Cu2TiZr2Hf (P4mm, No. 99)
functional: r2SCAN meta-GGA
real permittivity ε′ at 633 nm: 0.08
imaginary part of the dielectric constant at a wavelength of 633 nm: 23

ZnAuZrMg (F-43m, No. 216)
functional: r2SCAN meta-GGA
real permittivity ε′ at 633 nm: -1.5
imaginary part of the dielectric constant at a wavelength of 633 nm: 15

costibite (CoSbS)
functional: r2SCAN meta-GGA
real permittivity ε′ at 633 nm: 18
imaginary part of the dielectric constant at a wavelength of 633 nm: 21

Co2CeP2 (I4/mmm, No. 139)
functional: r2SCAN meta-GGA
real permittivity ε′ at 633 nm: 6.3
imaginary part of the dielectric constant at a wavelength of 633 nm: 25

Zn2PdMg4 (R-3m, No. 166)
functional: r2SCAN meta-GGA
real permittivity ε′ at 633 nm: -9.8
imaginary part of the dielectric constant at a wavelength of 633 nm: 19

Y2IrPdSi4 (Amm2)
functional: r2SCAN meta-GGA
real permittivity ε′ at 633 nm: 0.91
imaginary part of the dielectric constant at a wavelength of 633 nm: 13

Sn2Mg5Ca (Immm, No. 71)
functional: r2SCAN meta-GGA
real permittivity ε′ at 633 nm: 4.9
imaginary part of the dielectric constant at a wavelength of 633 nm: 30

Zn2Ni5Si (I4/mmm, No. 139)
functional: r2SCAN meta-GGA
real permittivity ε′ at 633 nm: -8.9
imaginary part of the dielectric constant at a wavelength of 633 nm: 17